## YAlSi (space group P63/mmc)
r²SCAN results
unit cell volume (Z = 2): 120.6 Å³
volume per atom: 20.10 Å³

## MoSnTe₄ (space group P2/m, No. 10)
rev-vdW-DF2 results
unit cell volume (Z = 1): 172.5 Å³

## ThNF (space group P4/nmm, No. 129)
r2SCAN+D4 results
unit cell volume (Z = 2): 97.02 Å³

## GaAl2As2P (space group Cmc21)
HSE06 results
unit cell volume: 529.7 Å³
number of atoms in the cell: 24

## CoCuP₂O₇ (space group P1, No. 1)
r2SCAN+U results
unit cell volume: 120.6 Å³
number of atoms in the cell: 11
volume per atom: 10.96 Å³

## ZnPd₉Ni₂ (space group P4/mmm, No. 123)
r²SCAN results
unit cell volume (12 atoms): 170.0 Å³

## Nd8Ti8O19Se9 (space group C2/m)
r²SCAN results
unit cell volume: 1503 Å³
number of atoms in the cell: 88

## rhombohedral V₂O₃
PBEsol results
remark: doubtful
unit cell volume (hexagonal axes): 281.9 Å³
number of formula units Z: 6

## GaW₂Ta (space group Ama2, No. 40)
N12 results
unit cell volume (16 atoms): 251.5 Å³
volume per atom: 15.72 Å³

## Ag2ClBr (space group Fd-3m)
PBE results
unit cell volume: 1502 Å³
number of atoms in the cell: 64

## Zn₂Cu₂Co₂ZrHf (space group P4̄m2, No. 115)
PBEsol results
unit cell volume: 110.2 Å³
number of formula units Z: 1

## Hf₃Se₂ (space group I4/mmm, No. 139)
LDA results
unit cell volume: 200.0 Å³
number of formula units Z: 2

## AlPtY₂ (space group P2₁/m, No. 11)
r²SCAN results
unit cell volume: 187.5 Å³
number of formula units Z: 2

## Zn₂HgK₃Sb₃ (space group Cmcm, No. 63)
r2SCAN+rVV10 results
unit cell volume: 1131 Å³
number of atoms in the cell: 36
volume per atom: 31.41 Å³

## TeSe₂ (space group C2, No. 5)
r2SCAN+rVV10 results
unit cell volume (Z = 2): 172.9 Å³

## AuPdTi (space group I4mm, No. 107)
SCAN results
unit cell volume (Z = 2): 94.04 Å³

## Sr7Ti2O11 (space group I4/mmm)
r²SCAN results
unit cell volume (Z = 2): 595.6 Å³

## InScY4N6 (space group P-6m2)
MACE-MPA-0 (machine-learned potential) results
unit cell volume: 196.2 Å³
number of atoms in the cell: 12

## InAuTi₄C₂ (space group P6̄m2, No. 187)
r²SCAN results
unit cell volume: 115.4 Å³
number of formula units Z: 1

## Mo₂Hf₅ (space group I4/mmm, No. 139)
PBEsol results
unit cell volume: 274.0 Å³
number of atoms in the cell: 14

## Al₂Pt₂LaLi (space group P3̄m1, No. 164)
PBEsol results
unit cell volume: 110.7 Å³
number of formula units Z: 1

## VRbO₃ (space group Pbcm, No. 57)
r²SCAN results
unit cell volume: 344.4 Å³
number of formula units Z: 4
volume per atom: 17.22 Å³

## Al₂MnLi (space group Fm3̄m, No. 225)
r²SCAN results
unit cell volume (Z = 4): 229.0 Å³

## cubic Ti₂C
PET-OMAD-S (machine-learned potential) results
unit cell volume (48 atoms): 625.0 Å³

## TlCuOsO5 (space group C2/c)
r²SCAN results
unit cell volume: 432.0 Å³
number of atoms in the cell: 32

## Al₂SnCuS₅ (space group P3m1, No. 156)
rev-vdW-DF2 results
unit cell volume (9 atoms): 166.1 Å³

## GaScIn₂N₄ (space group R3m, No. 160)
PET-OMAD-S+D3(BJ) (machine-learned potential) results
unit cell volume (hexagonal axes, 24 atoms): 267.8 Å³

## LiLaSrSSe₂ (space group Cmcm, No. 63)
PET-OMAD-S (machine-learned potential) results
unit cell volume (Z = 4): 604.5 Å³
volume per atom: 25.19 Å³

## In₃GaN₃As (space group P3m1, No. 156)
LDA results
unit cell volume: 131.5 Å³
number of atoms in the cell: 8

## Y₄SeS₂ (space group R3̄m, No. 166)
rev-vdW-DF2 results
unit cell volume (hexagonal axes): 497.9 Å³
number of atoms in the cell: 21

## Al₂PtNb (space group Pmc2₁, No. 26)
PBEsol results
unit cell volume: 124.6 Å³
number of formula units Z: 2

## Ge₄SeS₃ (space group P1̄, No. 2)
r2SCAN+D4 results
unit cell volume: 351.4 Å³
number of atoms in the cell: 16
volume per atom: 21.96 Å³